Crystal  Symmetry  Case  Method  Remark  Result
Rb2HgZn3F12  P2_1/m, No. 11  -  HSE06  -  calculated electronic band gap 0.00 eV
SrGa6 (101) surface  P4/nbm, No. 125  4.8 Å thin film  SevenNet-l3i5 (machine-learned potential)  doubtful: the cells may differ in a second way, such as a distortion that only some of them made, so their differences needn't come from the stated change  surface energy 0.37 J m-2
a-Co–Zr–B (68 at.% Co, 19 at.% Zr and 13 at.% B)  -  -  r2SCAN  a learned potential made the glass  mass density 7.998 g cm⁻³; formation energy -0.087 eV per atom
GaSb0.9375P0.0625/InAs heterojunction on InAs(001)  -  -  HSE06 + SOC  -  conduction band offset E_c(InAs) − E_c(GaSb0.9375P0.0625) -0.829 eV; valence band offset E_v(GaSb0.9375P0.0625) − E_v(InAs) 0.549 eV; calculated bandgap of GaSb0.9375P0.0625 0.579 eV; calculated bandgap of InAs 0.300 eV
melt-quenched amorphous Ge–Si–Se (44 at.% Ge, 26 at.% Si and 30 at.% Se)  -  -  r2SCAN+rVV10  a learned potential made the glass  Born effective charge averaged over Ge atoms 0.77 e; Born effective charge averaged over Se atoms -1.94 e; Born effective charge averaged over Si atoms 0.99 e
NaPaI4  C2/m, No. 12  -  r2SCAN+rVV10  -  magnitude of the Pa spin magnetic moment with spin-orbit coupling 1.50 μB; net spin magnetic moment including spin–orbit interaction 1.94 μB per formula unit
MgZnSeS  R3m  Mg and Zn on each other's sites, charge: 0  r2SCAN  -  site-exchange energy for two neighboring atoms 0.15 eV
LaScGa6  P4/mmm, No. 123  -  r2SCAN  -  elastic stiffness constant C11 123 GPa; elastic stiffness constant C12 41.8 GPa; elastic stiffness constant C13 46.5 GPa; elastic stiffness constant C33 121 GPa; elastic stiffness constant C44 42.6 GPa; elastic stiffness constant C66 33.6 GPa
melt-quenched amorphous HfZrLaOx (Hf:Zr:La = 50:28:22)  -  -  r2SCAN with HSE06's shift  a learned potential made the glass  calculated E_g (Tauc) 5.252 eV; optical constant n at 633 nm 2.092
WMn2Ge  P4/mmm, No. 123  (001) in-plane biaxial strain of +2.25%, no out-of-plane cell relaxation  r2SCAN  -  average nearest-neighbor distance 2.574 Å; shortest Mn–neighbor distance in the first coordination shell 2.571 Å; d_max from Mn to its first coordination shell 3.043 Å
BaVWO6  C2  -  r2SCAN+U  -  V_zz(Ba) -6.99 ×10²¹ V/m²; Ba quadrupolar asymmetry parameter η_Q 0.38; Ba quadrupolar coupling magnitude 39.9 MHz; highest Ba NQR frequency 20.4 MHz; V_zz(V) 6.34 ×10²¹ V/m²; V quadrupolar asymmetry parameter η_Q 0.10
YCrB4  Pbam, No. 55  -  Boltzmann equation in r2SCAN  without scattering by electrons or spins  ratio of largest to smallest principal lattice thermal conductivity at 300 K from the phonon Boltzmann equation at the r²SCAN level 1.26; smallest principal value of the lattice thermal conductivity tensor at 300 K calculated with the r²SCAN functional 46.5 W/(m K); direction-averaged lattice contribution to the thermal conductivity at 300 K from Boltzmann transport theory at the r2SCAN level 51.47 W/(m K)